Formula	Symmetry	Theory	Ratio of absorption cross-section to particle volume for a small sphere suspended in water at wavelengths of 400 to 700 nm [μm²/μm³]	Ratio of absorption cross-section to particle volume for a small sphere suspended in water at wavelengths of 700 to 1350 nm [μm²/μm³]
Mg-Au-Bi compound Mg₅Au₂Bi₂	Cmce, No. 64	r²SCAN	13	3.9
La-Ni-Ru compound La₃Ni₂Ru	P4/mmm, No. 123	r²SCAN	15	4.8
barium gold bismuth phosphide BaAu₂BiP	P2₁/m, No. 11	r2SCAN+rVV10	15	8.5
strontium gold zinc germanide Sr₂AuZn₃Ge₄	P4̄m2, No. 115	r²SCAN	15	6.5
ErPdZn	P-62m	r²SCAN	23	4.8
Y6Rh2Sn	Immm	r²SCAN	17	5.6
nickel zirconium nitride NiZr₆N₄	Cmcm, No. 63	r²SCAN	23	4.8
Mg-Zr-Ir compound MgZrIr₂	P4/mmm, No. 123	r²SCAN	14	3.5
lanthanum yttrium sulfide La₄Y₃S₈	C2/m, No. 12	r2SCAN+rVV10	19	32
V-Mo-Al compound V₂Mo₈Al	C2/m, No. 12	r²SCAN	9.1	2.8
Cu-Pt-Ga compound Cu₂PtGa	Pmmn, No. 59	r²SCAN	23	3.8
MnP-type WP	-	r²SCAN	11	4.3
Ca3Mg4Rh4	Immm	r²SCAN	18	5.5
Ca5Ni9P7	P-6	r²SCAN	19	6.5
Tm2NiSn6	Cmmm	r²SCAN	13	4.1
Sr2Ag5Zn4	Fmmm	r²SCAN	30	3.3